Calculated properties

Task: estimate the r²SCAN result for the (100) facet of Au3Cu7 in C2/m (13.3 Å thick).
Answer: work function 4.66 eV

Q: What does GGA-PBEsol give for the (11-20) facet of LaZnSi in P6_3/mmc (6.3 Å thick)?
A: The work function is 3.73 eV.